DFT results

We ran r²SCAN on Co3Zn [R-3m, no. 166] and found that its volume of the conventional unit cell (hexagonal axes) is 136.8 Å³, its number of atoms in the cell is 12 and its volume per atom is 11.40 Å³.
When ordered AlP0.25As0.25Sb0.5 [R3m, no. 160] is calculated with PBEsol, the unit cell volume (hexagonal axes, 24 atoms) is 608.2 Å³.
When TiGeO4 [Cmmm, no. 65] is calculated with PBEsol, the unit cell volume (12 atoms) is 119.1 Å³.
We ran SevenNet-0+D3(BJ) (machine-learned potential) on Ta2SbO7F [Cmmm, no. 65] and found that its conventional cell volume (Z = 2) is 270.3 Å³.
We ran PBEsol on α-GeS [Pnma, no. 62] and found that its cell volume is 156.6 Å³ and its number of formula units Z is 4.
When ScAlCO [R-3m, no. 166] is calculated with r²SCAN, the conventional cell volume (hexagonal axes, 24 atoms) is 283.0 Å³.
We ran LDA on Sn3SSe3Te2 [P3m1, no. 156] and found that its conventional cell volume (Z = 1) is 228.7 Å³ and its volume per atom is 25.42 Å³.
We ran r²SCAN on ZrSc3Fe2Pd2 [I4mm, no. 107] and found that its cell volume V is 264.3 Å³ and its number of atoms in the cell is 16.
When ordered In0.75Ga0.25P0.25As0.75 [P3m1, no. 156] is calculated with PBE0, the unit cell volume (8 atoms) is 210.4 Å³.
When C54 TiGe2 is calculated with SOGGA, the unit cell volume (24 atoms) is 367.2 Å³.
When Ga3P2Sb [I-4m2, no. 119] is calculated with PET-OMat-S (machine-learned potential), the volume of the unit cell is 284.6 Å³ and the number of atoms in the cell is 12.
When La2Rh2In [P4/mbm, no. 127] is calculated with r²SCAN+SOC, the unit cell volume (10 atoms) is 233.9 Å³ and the volume per atom is 23.39 Å³.
We ran r²SCAN+U on Cd3Cr2O6 [C2/m, no. 12] and found that its unit cell volume (Z = 2) is 266.9 Å³.
When rhombohedral GdOF is calculated with CHGNet 0.3.0+D3(BJ) (machine-learned potential), the unit cell volume (hexagonal axes, Z = 6) is 250.6 Å³ and the volume per atom is 13.92 Å³.
When Ba2CaNpO6 [P21/c, no. 14] is calculated with r²SCAN+U, the unit-cell volume is 323.6 Å³ and the number of atoms in the cell is 20.
When SrIn7 [Fm-3m, no. 225] is calculated with r²SCAN, the conventional cell volume is 876.8 Å³, the number of formula units Z is 4 and the volume per atom is 27.40 Å³.